* HfW2VC4 (P4/mmm, tetragonal), on the lattice of HfTa2VC4: HSE06 hybrid DFT calculated band gap 0.0 eV
* marcasite iron ditelluride, O_{Te} center, in the growth that favours it most: r2SCAN with HSE06 band edges (remark: further charges may be stable) formation energy with Fermi level in mid gap 3.19 eV
* Sc5MgPd6 (Immm, orthorhombic): r2SCAN meta-GGA volume 18 Å³/atom
* MnScO3 (P63cm, hexagonal): r2SCAN+U and HSE06 static permittivity 16
* ordered CdTe0.75Se0.25 (Pmm2, orthorhombic), Te_{i} center: r2SCAN+rVV10 with HSE06 band edges transition level above valence band (+2/+1) 0.08 eV, transition level below conduction band (+2/+1) 1.31 eV, transition level above valence band (+1/0) 0.17 eV, transition level below conduction band (+1/0) 1.23 eV
* Rb2Sb4O11 (C2/m, monoclinic): r2SCAN meta-GGA elastic constant (C46) 3.6 GPa
* Ba2Mg12Ag7 (P-6): r2SCAN meta-GGA states at the Fermi level 0.38 per eV per atom
* lutetium aluminum garnet (Lu3Al5O12), Lu_{i} center: r2SCAN with HSE06 band edges (remark: further charges may be stable) unpaired electrons (charge +3) 0.00, unpaired electrons (charge +2) 1, unpaired electrons (charge +1) 0.00
* C13H13NO3S (P-1, triclinic): r2SCAN+rVV10 quadrupole coupling size (S) 6.52 MHz, highest NQR line (S) 3.32 MHz
* In3GeO6 (Cmc21, orthorhombic): r2SCAN meta-GGA rms displacement along one axis at 0 K (In) 0.035 Å, rms displacement along one axis at 0 K (Ge) 0.037 Å, rms displacement along one axis at 0 K (O) 0.060 Å
* MoO3 (100) [Pnma]/BN (110) [F-43m] stack: r2SCAN+rVV10 work of separation 0.53 J/m², shortest distance across 1.56 Å, interface dipole -0.22 eV
* NbVSe6 (101) (Pm, monoclinic): r2SCAN+rVV10 surface energy 0.2 J/m2
* ZnSeO4 (Cmcm), at 600 K: r2SCAN meta-GGA frequency below which heat is carried in 100 nm grains (50%) 75 cm-1, frequency below which heat is carried in 100 nm grains (90%) 264 cm-1
* In2Te2S (I41md, tetragonal): r2SCAN + spin-orbit coupling undoped Seebeck coefficient (a, 900 K) 356 μV/K, undoped Seebeck coefficient (c, 900 K) -762 μV/K
* V2MnRh3 (Cmmm, orthorhombic): r2SCAN meta-GGA unscreened plasma energy of free electrons 4.62 eV, least unscreened plasma energy over polarisations 3.74 eV, lowest plasmon 10.40 eV, sunlight absorbed by an opaque piece 35 %, daylight through a 10 nm film 11 %, width of hyperbolic range 0.00 eV
* SrAgBr6 (P-1): r2SCAN+rVV10 volume 34 Å³/atom
* MgZnS2 (P-4m2), +1.5% biaxial strain in the (001) plane, other dimensions held: HSE06 hybrid DFT lowest optical phonon at the zone centre (negative if imaginary) 115.2 cm⁻¹
* BiAlO3 (Pnma, orthorhombic): SevenNet-l3i5 (machine-learned potential) volume 11 Å³/atom
* Eu2Co(SO4)2(TeO3)2 (P-1, triclinic): r2SCAN+U states at Fermi level with spin-orbit coupling 0.34 per eV per atom
* Rb2NaHoF6 (I4/m, tetragonal), V_{F} center, site 4e at 0 0 0.26: r2SCAN with HSE06 band edges emission width at 300 K (hole capture at charge 0) 0.73 eV
* YAgMgF6 (P42nm, tetragonal), V_{F} center, site 4c at 0.17 0.17 0.51: r2SCAN with HSE06 band edges (remark: further charges may be stable) zero phonon line (hole capture at charge -1) 2.55 eV
* Cd2GeAs4 (Pnma): r2SCAN meta-GGA highest polar longitudinal frequency 284 cm-1
* PbSe (100) [Fm-3m]/AlF3 (01-12) [R-3c] stack: r2SCAN+rVV10 work of separation 0.22 J/m², shortest distance across 2.84 Å, interface dipole -0.06 eV
* Tm5Sb3 (P63/mcm): r2SCAN+rVV10 (remark: 4f levels left out) calculated band gap with spin-orbit coupling 0.00 eV
* (Ga2O3)0.293(ZnO)0.496(In2O3)0.211 glass: r2SCAN+rVV10 (remark: a learned potential made the glass) density 5.886 g/cm³, Young's modulus 108.620 GPa, mean coordination of the cations 4.791, mean bond length 2.013 Å, formation energy -1.817 eV/atom
* CaCuBi (10-10) (P63mc, hexagonal), 11.9 Å film: HSE06 hybrid DFT (remark: doubtful: it includes the strain energy of another functional's geometry) surface energy 0.9 J/m2
* zinc sulphide (R3m, rhombohedral), on the lattice of ZnSe: DSH+SOC calculated band gap 3.3 eV; vs experiment: unstrained ZnS (sphalerite, F-43m): band gap 3.6 eV (at Γ)
* Y2Zn5Si (Cmcm, orthorhombic): r2SCAN meta-GGA elastic constant (C11) 173 GPa, elastic constant (C12) 42.1 GPa, elastic constant (C13) 52.8 GPa, elastic constant (C22) 185 GPa, elastic constant (C23) 37.0 GPa, elastic constant (C33) 186 GPa
* lithium vanadium pyrophosphate (P21, monoclinic), at 300 K: r2SCAN+U lattice thermal conductivity 5.4 W/(m K), isotopically pure lattice thermal conductivity 5.4 W/(m K), lattice thermal conductivity in 100 nm grains 3.4 W/(m K), lattice thermal diffusivity 2.4 mm²/s, isochoric heat capacity 2.23 MJ/(m³ K), heat capacity weighted anharmonic linewidth percent of frequency 1.6
* Xe (110) [Fm-3m]/SnS (100) [Pnma]: r2SCAN+rVV10 with HSE06 band edges valence offset (film less substrate) -3.31 eV, conduction offset (film less substrate) 2.43 eV
* La5ScZn6 (Immm): r2SCAN meta-GGA bulk modulus 51 GPa
* Y2SnSe (I41/amd, tetragonal): r2SCAN+rVV10 permittivity at 633 nm (ε1) 5.3, permittivity at 633 nm (ε2) 12